Calculated properties

chalcopyrite GaAlAs2 was studied in r2SCAN, where its net moment equals 0.00 μB per formula unit.
Within r2SCAN+D3, rhombohedral LaLuBr2F4 (R3m) is found to have a magnetic moment of 0.00 μB per formula unit.
Within PBEsol, tetragonal TiNbO4 (I-4m2) is found to have a total spin moment of 0.66 μB per formula unit.
Within r2SCAN, tetragonal La2MgSb4 (P4/nmm) is found to have a net moment of 0.00 μB per formula unit.
orthorhombic ZnGa2GeN4 (Pmn21) was studied in HSE06+D3, where its net moment equals 0.00 μB/formula unit.
Within r2SCAN, tetragonal K2RaAm2O7 (I4/mmm) is found to have a net magnetic moment per formula unit of 0.00 μB.
trigonal PbMnTeO6 (P312) was studied in r2SCAN, where its net moment equals 0.00 μB per formula unit.
orthorhombic YAlC (Cmcm) was studied in r2SCAN, where its net moment equals 0.00 μB/formula unit.
K2Hg3Ge2Se8 (Aea2) was studied in r2SCAN, where its total magnetic moment equals 0.00 μB per formula unit.
orthorhombic Hf2MnNi2 (Immm) was studied in PBEsol (remark: another spin order may be lower), where its net magnetic moment equals 2.29 μB/formula unit.
HfPt5Si (P4/mmm) was studied in r2SCAN, where its magnetic moment per formula unit equals 0.00 μB.
rhombohedral Sc2Cd6SnC (R3m) was studied in r2SCAN, where its net magnetic moment equals 0.00 μB/formula unit.
Within PBEsol, hexagonal Na2LiMg3Sb3 (P-6) is found to have a magnetic moment of 0.00 μB per formula unit.
Within r2SCAN, tetragonal Ta5Re3 (P4/mmm) is found to have a magnetic moment of 0.00 μB/formula unit.
trigonal KTh2P3 (P-3m1) was studied in r2SCAN, where its magnetic moment equals 0.00 μB/formula unit.
hexagonal BaRh (P63/mmc) was studied in PBE, where its total magnetic moment per formula unit equals 0.00 μB.
Within r2SCAN, trigonal FeCo3Pd2 (P-3m1) (remark: another spin order may be lower) is found to have a total magnetic moment per formula unit of 9.23 μB.
hexagonal Ni6GeAs2 (P-62m) was studied in r2SCAN, where its magnetic moment equals 0.00 μB per formula unit.
rhombohedral Mn4AlSi3 (R3) was studied in r2SCAN, where its magnetic moment per formula unit equals 9.07 μB.
cubic Ca6Fe2O (Fm-3m) was studied in PBEsol (remark: another spin order may be lower), where its magnetic moment equals 4.18 μB per formula unit.
cubic V6GaGe (Pm-3) was studied in PBE (remark: other calculations of this phase find no net moment), where its net moment equals 1.64 μB/formula unit.
rhombohedral BiScO3 (R3c) was studied in HSE06, where its net moment per formula unit equals 0.00 μB.
tetragonal HgAl2SiSe4S2 (P-4) was studied in r2SCAN+rVV10, where its total magnetic moment per formula unit equals 0.00 μB.
tetragonal Pd3In (P4/mmm) was studied in LDA, where its magnetic moment equals 0.00 μB per formula unit.
Within r2SCAN, trigonal PdAs2O6 (P-31m) is found to have a net magnetic moment of 0.00 μB/formula unit.
Within PBEsol+SOC, tetragonal USbAs (P4/nmm) (remark: doubtful; other calculations of this phase find no net moment) is found to have a total magnetic moment of 1.02 μB per formula unit.
La2WO6 (Pmn21) was studied in r2SCAN, where its total spin moment equals 0.00 μB per formula unit.
tetragonal Ac2SnTe (I41/amd) was studied in r2SCAN+rVV10, where its magnetic moment per formula unit equals 0.00 μB.
Within r2SCAN, tetragonal LuRu4B4 (I41/acd) is found to have a magnetic moment per formula unit of 0.00 μB.
Within r2SCAN, rhombohedral Hf2Re3Fe (R-3m) (remark: another spin order may be lower) is found to have a magnetic moment of 2.98 μB per formula unit.
Within r2SCAN+rVV10, tetragonal CdZn4TeSe4 (I-4m2) is found to have a magnetic moment of 0.00 μB per formula unit.
beta-Co2(OH)3Cl was studied in r2SCAN, where its net magnetic moment equals 3.00 μB/formula unit.